Simulation summary

Q: What does TM give for monoclinic MgCa3PSbI2 (space group Pm, monoclinic)?
A: The electron effective mass m* is 0.44 m0.

Task: estimate the DFT-r2SCAN result for Pb on Si's site in amorphous Si3N4 (mean over sites, Fermi level at the valence band's top, against fcc Pb and Si) (remark: the same calculation in HSE06 failed its lab check in oxides; a learned potential made the glass).
Answer: formation energy of the defect with charge +1 6.44 eV, formation energy of the defect with charge 0 6.39 eV, formation energy of the defect with charge -1 7.57 eV and formation energy of the defect with charge -2 8.75 eV